Computed values

Within DFT-r2SCAN, KBaHg6 (P-6m2) is found to have a colour CIELAB (L*) of 62, a colour CIELAB (a*) of 28, a colour CIELAB (b*) of -18 and a colour CIELAB (C*) of 33.
The (110) facet of tetragonal Co2FeNi2Pt3 (P4mm, #99) (5.7 Å slab) was studied in DFT-PBEsol, where its net magnetic moment equals 1.2 μB/atom.
orthorhombic Fe5P3W (Amm2, #38) was studied in DFT-r2SCAN, where its bulk modulus equals 179 GPa.
Within optB86b-vdW, TiTa2Nb3 (P4/mmm) (+1.5% uniaxial strain along [110]) is found to have a density of states within about 0.2 eV of the Fermi level of 1.692 states/eV per atom.
Sb substituting for Se in beta-GaSe (P6_3/mmc, #194) was studied in r2SCAN+rVV10 with HSE06 band edges, where its emission width at 300 K (electron capture at charge 0) equals 0.28 eV.
Within r2SCAN+rVV10, orthorhombic N5Rb (Pmmn, #59) is found to have an electrons per atom (filled shells, Rb 4p) of 6.0, a band centre from the valence band top (filled shells, Rb 4p) of -9.68 eV, an electrons per atom (filled shells, N 2p) of 3.2 and a band centre from the valence band top (filled shells, N 2p) of -5.05 eV.
orthorhombic BaMnPb2Se4 (Cmcm, #63) was studied in r2SCAN+rVV10, where its formation energy equals -1.1 eV/atom.
Within DFT-r2SCAN, orthorhombic PdSrZn2 (Cmcm, #63) is found to have a reflectance (450 nm) of 51 %, a reflectance (550 nm) of 67 %, a reflectance (633 nm) of 69 % and a reflectance (650 nm) of 70 %.
triclinic C7H7KO6S (P-1, #2) was studied in r2SCAN+rVV10, where its elastic constant (C24) equals -1.3 GPa, its elastic constant (C25) equals -1.2 GPa, its elastic constant (C26) equals 0.9 GPa, its elastic constant (C34) equals -3.2 GPa, its elastic constant (C35) equals -3.4 GPa and its elastic constant (C36) equals 3.0 GPa.
a Pm-3m TmAu(110)/Pnma lanthanum lutetium oxide (001) junction was studied in r2SCAN+rVV10 (remark: this method failed a lab check: work of separation), where its work of separation equals 2.12 J/m².
tetragonal AlCaIr2Ta (I-4m2, #119) was studied in DFT-HSE06, where its elastic constant C33 equals 235.0 GPa, its elastic constant C44 equals 31.29 GPa, its Poisson's ratio (Hill average) equals 0.372, its longitudinal speed of sound in a polycrystal equals 4.294 km/s, its transverse speed of sound in a polycrystal equals 1.940 km/s and its elastic Debye temperature equals 243.3 K.
Within DFT-r2SCAN, monoclinic Gd3InNa2S6 (C2/m, #12) is found to have a calculated band gap of 1.2 eV.
Ti on Ta's site in AgTaS3 (Cmcm) was studied in r2SCAN with HSE06 band edges, where its transition level above valence band (0/-1) equals 0.02 eV and its transition level below conduction band (0/-1) equals 0.36 eV.
Within DFT-r2SCAN, orthorhombic Am2Ba4In2O11 (Amm2, #38) is found to have a mean Bader charge (Ba) of 1.57 e, a mean Bader charge (In) of 1.83 e, a mean Bader charge (Am) of 2.28 e and a mean Bader charge (O) of -1.32 e.
Ca2ScNbO6 (P21/c) was studied in DFT-r2SCAN, where its rms displacement along one axis at 298 K (Ca) equals 0.084 Å, its rms displacement along one axis at 298 K (Sc) equals 0.063 Å, its rms displacement along one axis at 298 K (Nb) equals 0.057 Å and its rms displacement along one axis at 298 K (O) equals 0.082 Å.
Within DFT-r2SCAN, orthorhombic ordered Ba0.5Sr0.5Pd (Amm2, #38) is found to have a quadrupole coupling size (Sr) of 23.9 MHz and a highest NQR line (Sr) of 3.97 MHz.
a P6_3/mmc magnesium(0001)/P4/nmm thulium oxyiodide (001) junction was studied in r2SCAN+rVV10, where its shortest distance across equals 3.83 Å and its interface dipole equals 0.362 eV.
monoclinic Ca2CuF8 (C2/m, #12) was studied in r2SCAN and HSE06, where its highest polar longitudinal frequency equals 721 cm-1.
monoclinic Co2FeRuY4 (Pm, #6) (+1.5% biaxial strain in (010), no Poisson relaxation) was studied in DFT-PBEsol, where its density of states within about 0.2 eV of the Fermi level equals 0.980 states/eV per atom, its spin polarisation near the Fermi level equals -30.74 %, its largest spin moment on one atom equals 1.312 μB, its energy relative to the unstrained cell equals 4.896 meV/atom and its mean in-plane stress, positive in tension equals 2.526 GPa.
Within DFT-r2SCAN, Hf3Cu2Au (P4mm) is found to have a bulk modulus of 139 GPa.
A sheet of SbGaSe2Te (Pm) (1 layer) was studied in HSE06+D3, where its calculated smallest direct gap equals 1.492 eV.
Within r2SCAN+rVV10, tetragonal Cu2Ge2Tm (I4/mmm, #139) is found to have a shear modulus of 62 GPa and a Young's modulus of 160 GPa.
tetragonal CaIn2Se4 (I422, #97) was studied in r2SCAN+rVV10 shifted to the HSE06 gap, where its calculated onset above band gap equals 0.17 eV, its onset of direct absorption at 10 per μm equals 3.07 eV, its direct absorption at 589 nm equals 0.00 per μm and its efficiency of an ideal solar cell 0.5 μm thick by direct absorption equals 10.3 %.
Within r2SCAN+rVV10, triclinic LiHC2O2 (P-1, #2) is found to have a bulk modulus of 43 GPa.
Within DFT-HSE06, Au3GeS4 (I-42m) is found to have a lowest optical phonon at the zone centre (negative if imaginary) of 10.48 cm⁻¹.
Within DFT-r2SCAN, YbCd3O4 (Cmmm) is found to have a site moments (Yb) of 0.41 μB.
Within DFT-r2SCAN, orthorhombic CF2O3Pb2 (Pbcn, #60) is found to have a rms displacement along one axis at 298 K (Pb) of 0.111 Å, a rms displacement along one axis at 298 K (C) of 0.112 Å, a rms displacement along one axis at 298 K (O) of 0.147 Å and a rms displacement along one axis at 298 K (F) of 0.131 Å.
SrSnAs (P4/nmm) was studied in r2SCAN+rVV10, where its wavelength (dip in reflectance) equals 740 nm and its reflectance (dip in reflectance) equals 38 %.
hexagonal MnNa6S4 (P6_3mc, #186) was studied in DFT-r2SCAN, where its mean on site force constant (Na) equals 38 N/m, its mean on site force constant (Mn) equals 126 N/m and its mean on site force constant (S) equals 83 N/m.
Within DFT-r2SCAN, trigonal InLaO6Te (P-31c, #163) is found to have a rms displacement at 298 K (La, c) of 0.068 Å, a rms displacement at 298 K (La, perpendicular to c) of 0.085 Å, a rms displacement at 298 K (In, c) of 0.095 Å, a rms displacement at 298 K (In, perpendicular to c) of 0.066 Å, a rms displacement at 298 K (Te, c) of 0.071 Å and a rms displacement at 298 K (Te, perpendicular to c) of 0.060 Å.
Within HSE06 with r2SCAN's spin-orbit shift, 1L-MoxW1−xSe2 (x = 0.5)/1L-tin monosulfide is found to have a calculated lower sheet's gap of 2.13 eV and a calculated upper sheet's gap of 1.76 eV.
orthorhombic Ca3In2P4 (Pnnm, #58) was studied in HSE06 + SOC, where its undoped Seebeck coefficient with scattering by density of states (900 K) equals 210 μV/K.